Q: What does r²SCAN+rVV10 give for berlinite-type boron orthophosphate?
A: The unit-cell volume (Z = 3) is 169.7 Å³ and the volume per atom is 9.430 Å³.

Task: estimate the HSE06+D3 result for indium(II) sulfide [P63/mmc].
Answer: unit cell volume 214.8 Å³ and number of formula units Z 4

Q: What does r²SCAN+rVV10 give for Mn2TlAsTe [Cmcm]?
A: The volume of the unit cell (Z = 4) is 509.2 Å³ and the volume per atom is 25.46 Å³.

Q: What does PET-OMAD-S (machine-learned potential) give for Mo5W2Nb [I4/mmm]?
A: The cell volume V (Z = 2) is 250.5 Å³.

Task: estimate the r2SCAN meta-GGA result for Al3AgCoPdHf3 [P-6].
Answer: unit-cell volume 151.5 Å³ and number of atoms in the cell 9

Q: What does r2SCAN meta-GGA give for cubic strontium tin oxide [Pm-3m]?
A: The unit-cell volume is 67.27 Å³ and the number of atoms in the cell is 5.

Q: What does MS-PBEl give for Mo2GeSi3 [Amm2]?
A: The unit cell volume is 165.4 Å³ and the number of formula units Z is 2.

Task: estimate the r2SCAN meta-GGA result for RuAc2O6 [P21/c].
Answer: unit cell volume (18 atoms) 281.5 Å³

Q: What does r2SCAN meta-GGA give for KCsSbF6 [P3m1]?
A: The unit-cell volume (9 atoms) is 158.9 Å³.

Q: What does r2SCAN meta-GGA give for PbZnSr2Te4 [P2/m]?
A: The conventional cell volume is 269.6 Å³ and the number of atoms in the cell is 8.

Q: What does GGA-PBEsol give for face-centered cubic metallic silver?
A: The conventional cell volume (4 atoms) is 66.59 Å³ and the volume per atom is 16.65 Å³.

Task: estimate the PET-OMat-S (machine-learned potential) result for Au3NbS2Te2 [Cmm2] (remark: doubtful: it relaxed to a cell whose proportions differ from the given one's by over 8%).
Answer: unit cell volume (16 atoms) 428.7 Å³